DFT results

Q: What does r²SCAN+U give for Rh2O3(II)-type Fe₂O₃ (Pbcn)?
A: The electron density-of-states effective mass is 8.1 m_0, the CB effective density of states at 300 K is 5.8e+20 per cm³, the ΔE to next CB (same spin) is 0.00 eV, the valence-band hole effective mass is 2.0 m_0, the DOS effective mass m*_DOS (holes) is 3.1 m_0 and the effective density of states for holes at T = 300 K is 1.4e+20 per cm³.

Q: What does r²SCAN+rVV10 give for VLi₂NaSe₄ (I-42m)?
A: The electron density-of-states effective mass is 2.3 m_0, the CB effective density of states at 300 K is 9e+19 per cm³, the spacing of the two lowest CBs is 0.00 eV, the valence-band hole effective mass is 1.4 m_0, the DOS effective mass m*_DOS (holes) is 2.1 m_0 and the effective density of states for holes at T = 300 K is 7.9e+19 per cm³.

Task: estimate the r²SCAN+U result for BaSrNi4V4O16 (I-4c2).
Answer: electron density-of-states effective mass 10 m_0, CB effective density of states at 300 K 7.9e+20 per cm³, ΔE to next CB (same spin) 0.00 eV, valence-band hole effective mass 15 m_0, DOS effective mass m*_DOS (holes) 11 m_0 and effective density of states for holes at T = 300 K 9.7e+20 per cm³

Task: estimate the DFT-r2SCAN result for MoCaO₄ (C2/m).
Answer: electron density-of-states effective mass 2.4 m_0, CB effective density of states at 300 K 9.3e+19 per cm³, spacing of the two lowest CBs 0.12 eV, valence-band hole effective mass 22 m_0, DOS effective mass m*_DOS (holes) 14 m_0 and effective density of states for holes at T = 300 K 1.4e+21 per cm³

Q: What does r²SCAN+U give for Na3Co2SbO6 (C2/m)?
A: The electron density-of-states effective mass is 0.29 m_0, the CB effective density of states at 300 K is 4e+18 per cm³, the ΔE to next CB (same spin) is 1.00 eV, the E_CBM(opposite spin) − E_CBM is 0.13 eV, the valence-band hole effective mass is 14 m_0 and the DOS effective mass m*_DOS (holes) is 14 m_0.

Q: What does DFT-r2SCAN give for CaSrSi (Pnma)?
A: The electron density-of-states effective mass is 0.39 m_0, the CB effective density of states at 300 K is 6e+18 per cm³, the spacing of the two lowest CBs is 0.67 eV, the valence-band hole effective mass is 0.80 m_0, the DOS effective mass m*_DOS (holes) is 2.0 m_0 and the effective density of states for holes at T = 300 K is 7.3e+19 per cm³.

Q: What does DFT-r2SCAN give for Bi2Pd2O7 (Fd-3m)?
A: The electron density-of-states effective mass is 9.4 m_0, the CB effective density of states at 300 K is 7.3e+20 per cm³, the spacing of the two lowest CBs is 0.00 eV, the valence-band hole effective mass is 3.2 m_0, the DOS effective mass m*_DOS (holes) is 6.5 m_0 and the effective density of states for holes at T = 300 K is 4.2e+20 per cm³.

Task: estimate the r²SCAN+rVV10 result for GdAgTl₂I₆ (P-3).
Answer: electron density-of-states effective mass 11 m_0, CB effective density of states at 300 K 9.7e+20 per cm³, ΔE to next CB (same spin) 0.04 eV, E_CBM(opposite spin) − E_CBM 0.46 eV, valence-band hole effective mass 0.98 m_0 and DOS effective mass m*_DOS (holes) 2.5 m_0

Q: What does r²SCAN+rVV10 give for KRbCs₂Br₄ (P2/m)?
A: The electron density-of-states effective mass is 0.38 m_0, the CB effective density of states at 300 K is 5.9e+18 per cm³, the spacing of the two lowest CBs is 0.60 eV, the valence-band hole effective mass is 3.5 m_0, the DOS effective mass m*_DOS (holes) is 6.9 m_0 and the effective density of states for holes at T = 300 K is 4.5e+20 per cm³.

Task: estimate the DFT-r2SCAN result for TaCuSr₂O₆ (C2/m).
Answer: electron density-of-states effective mass 2.2 m_0, CB effective density of states at 300 K 8e+19 per cm³, spacing of the two lowest CBs 4.08 eV, valence-band hole effective mass 1.3 m_0, DOS effective mass m*_DOS (holes) 4.6 m_0 and effective density of states for holes at T = 300 K 2.5e+20 per cm³

Q: What does DFT-r2SCAN give for Li4NdTm3Se8 (R-3m)?
A: The electron density-of-states effective mass is 0.92 m_0, the CB effective density of states at 300 K is 2.2e+19 per cm³, the spacing of the two lowest CBs is 0.00 eV, the valence-band hole effective mass is 0.78 m_0, the DOS effective mass m*_DOS (holes) is 2.2 m_0 and the effective density of states for holes at T = 300 K is 8.2e+19 per cm³.

Task: estimate the DFT-r2SCAN result for PaAlBaO₅ (C2/c).
Answer: electron density-of-states effective mass 20 m_0, CB effective density of states at 300 K 2.3e+21 per cm³, spacing of the two lowest CBs 0.00 eV, valence-band hole effective mass 3.6 m_0, DOS effective mass m*_DOS (holes) 5.5 m_0 and effective density of states for holes at T = 300 K 3.2e+20 per cm³

Q: What does DFT-r2SCAN give for ZrVP₃O₁₂ (R3c)?
A: The electron density-of-states effective mass is 11 m_0, the CB effective density of states at 300 K is 9.4e+20 per cm³, the spacing of the two lowest CBs is 0.00 eV, the valence-band hole effective mass is 5.7 m_0, the DOS effective mass m*_DOS (holes) is 14 m_0 and the effective density of states for holes at T = 300 K is 1.3e+21 per cm³.

Task: estimate the r²SCAN+rVV10 result for anti-Ruddlesden-Popper Sr₄P₂O.
Answer: electron density-of-states effective mass 0.36 m_0, CB effective density of states at 300 K 5.5e+18 per cm³, spacing of the two lowest CBs 0.76 eV, valence-band hole effective mass 1.2 m_0, DOS effective mass m*_DOS (holes) 2.2 m_0 and effective density of states for holes at T = 300 K 8.2e+19 per cm³

Task: estimate the r²SCAN+rVV10 result for TaTl₂RbCl₈ (P2/m).
Answer: electron density-of-states effective mass 2.8 m_0, CB effective density of states at 300 K 1.2e+20 per cm³, spacing of the two lowest CBs 0.08 eV, valence-band hole effective mass 1.6 m_0, DOS effective mass m*_DOS (holes) 3.0 m_0 and effective density of states for holes at T = 300 K 1.3e+20 per cm³

Q: What does DFT-r2SCAN give for AcCs₃Sb₂O₈ (P-3m1)?
A: The electron density-of-states effective mass is 0.48 m_0, the CB effective density of states at 300 K is 8.2e+18 per cm³, the spacing of the two lowest CBs is 1.15 eV, the valence-band hole effective mass is 7.8 m_0, the DOS effective mass m*_DOS (holes) is 12 m_0 and the effective density of states for holes at T = 300 K is 9.9e+20 per cm³.

Task: estimate the r²SCAN+rVV10 result for Na₅AtBr₄ (C2/m).
Answer: electron density-of-states effective mass 0.30 m_0, CB effective density of states at 300 K 4.1e+18 per cm³, spacing of the two lowest CBs 2.09 eV, valence-band hole effective mass 0.97 m_0, DOS effective mass m*_DOS (holes) 4.8 m_0 and effective density of states for holes at T = 300 K 2.6e+20 per cm³

Q: What does DFT-r2SCAN give for URb₂F₈ (Imm2)?
A: The electron density-of-states effective mass is 32 m_0, the CB effective density of states at 300 K is 4.6e+21 per cm³, the spacing of the two lowest CBs is 0.01 eV, the valence-band hole effective mass is 28 m_0, the DOS effective mass m*_DOS (holes) is 24 m_0 and the effective density of states for holes at T = 300 K is 3e+21 per cm³.

Task: estimate the DFT-r2SCAN result for Sr3CaTc2N6 (P-3m1).
Answer: electron density-of-states effective mass 2.1 m_0, CB effective density of states at 300 K 7.8e+19 per cm³, spacing of the two lowest CBs 0.63 eV, valence-band hole effective mass 2.7 m_0, DOS effective mass m*_DOS (holes) 3.2 m_0 and effective density of states for holes at T = 300 K 1.4e+20 per cm³

Q: What does r²SCAN+U give for Ti₂O₃ (Cc)?
A: The electron density-of-states effective mass is 4.8 m_0, the CB effective density of states at 300 K is 2.6e+20 per cm³, the ΔE to next CB (same spin) is 0.18 eV, the valence-band hole effective mass is 3.8 m_0, the DOS effective mass m*_DOS (holes) is 4.4 m_0 and the effective density of states for holes at T = 300 K is 2.3e+20 per cm³.

Q: What does r²SCAN+U give for VOF (Ama2)?
A: The electron density-of-states effective mass is 6.3 m_0, the CB effective density of states at 300 K is 4e+20 per cm³, the ΔE to next CB (same spin) is 0.00 eV, the E_CBM(opposite spin) − E_CBM is 1.41 eV, the valence-band hole effective mass is 3.0 m_0 and the DOS effective mass m*_DOS (holes) is 2.2 m_0.

Q: What does DFT-r2SCAN give for NaLa2OsO6 (P21/c)?
A: The electron density-of-states effective mass is 6.4 m_0, the CB effective density of states at 300 K is 4.1e+20 per cm³, the ΔE to next CB (same spin) is 0.04 eV, the valence-band hole effective mass is 4.2 m_0, the DOS effective mass m*_DOS (holes) is 4.2 m_0 and the effective density of states for holes at T = 300 K is 2.1e+20 per cm³.

Task: estimate the r²SCAN+rVV10 result for Os2OF8 (C2/m).
Answer: electron density-of-states effective mass 17 m_0, CB effective density of states at 300 K 1.8e+21 per cm³, ΔE to next CB (same spin) 0.00 eV, valence-band hole effective mass 11 m_0, DOS effective mass m*_DOS (holes) 12 m_0 and effective density of states for holes at T = 300 K 1e+21 per cm³

Q: What does r²SCAN+U give for YFe3(BO3)4 (P3121)?
A: The electron density-of-states effective mass is 23 m_0, the CB effective density of states at 300 K is 2.7e+21 per cm³, the ΔE to next CB (same spin) is 0.00 eV, the valence-band hole effective mass is 4.5 m_0, the DOS effective mass m*_DOS (holes) is 4.3 m_0 and the effective density of states for holes at T = 300 K is 2.2e+20 per cm³.

Task: estimate the r²SCAN+rVV10 result for ZnLiCsPo₂ (I-4m2).
Answer: electron density-of-states effective mass 0.13 m_0, CB effective density of states at 300 K 1.2e+18 per cm³, spacing of the two lowest CBs 1.45 eV, valence-band hole effective mass 0.88 m_0, DOS effective mass m*_DOS (holes) 2.4 m_0 and effective density of states for holes at T = 300 K 9.5e+19 per cm³

Q: What does r²SCAN+U give for BiCoVO5 (P-1)?
A: The electron density-of-states effective mass is 7.1 m_0, the CB effective density of states at 300 K is 4.7e+20 per cm³, the ΔE to next CB (same spin) is 0.01 eV, the valence-band hole effective mass is 3.7 m_0, the DOS effective mass m*_DOS (holes) is 4.7 m_0 and the effective density of states for holes at T = 300 K is 2.6e+20 per cm³.

Q: What does DFT-r2SCAN give for melilite-type MgCa₂Ge₂O₇?
A: The electron density-of-states effective mass is 0.45 m_0, the CB effective density of states at 300 K is 7.5e+18 per cm³, the spacing of the two lowest CBs is 1.84 eV, the valence-band hole effective mass is 8.7 m_0, the DOS effective mass m*_DOS (holes) is 17 m_0 and the effective density of states for holes at T = 300 K is 1.8e+21 per cm³.

Task: estimate the r²SCAN+rVV10 result for C₁₅H₁₅N₃O₃S (P-1).
Answer: electron density-of-states effective mass 5.9 m_0, CB effective density of states at 300 K 3.6e+20 per cm³, spacing of the two lowest CBs 0.15 eV, valence-band hole effective mass 11 m_0, DOS effective mass m*_DOS (holes) 7.6 m_0 and effective density of states for holes at T = 300 K 5.3e+20 per cm³

Task: estimate the r²SCAN+rVV10 result for ScHBrCl (P63mc).
Answer: electron density-of-states effective mass 7.5 m_0, CB effective density of states at 300 K 5.1e+20 per cm³, spacing of the two lowest CBs 0.00 eV, valence-band hole effective mass 1.3 m_0, DOS effective mass m*_DOS (holes) 2.1 m_0 and effective density of states for holes at T = 300 K 7.7e+19 per cm³

Task: estimate the r²SCAN+U result for CrGaF₅ (Immm).
Answer: electron density-of-states effective mass 1.4 m_0, CB effective density of states at 300 K 4.4e+19 per cm³, ΔE to next CB (same spin) 1.96 eV, DOS effective mass m*_DOS (holes) 39 m_0, effective density of states for holes at T = 300 K 6.1e+21 per cm³ and splitting between the top valence band and the next same-spin band 0.72 eV

Task: estimate the DFT-r2SCAN result for Na2CuF6 (P21/c).
Answer: electron density-of-states effective mass 26 m_0, CB effective density of states at 300 K 3.3e+21 per cm³, ΔE to next CB (same spin) 0.55 eV, valence-band hole effective mass 23 m_0, DOS effective mass m*_DOS (holes) 15 m_0 and effective density of states for holes at T = 300 K 1.5e+21 per cm³

Q: What does DFT-r2SCAN give for CaCrO4 (I41/a)?
A: The electron density-of-states effective mass is 2.6 m_0, the CB effective density of states at 300 K is 1e+20 per cm³, the spacing of the two lowest CBs is 0.17 eV, the valence-band hole effective mass is 4.4 m_0, the DOS effective mass m*_DOS (holes) is 9.5 m_0 and the effective density of states for holes at T = 300 K is 7.3e+20 per cm³.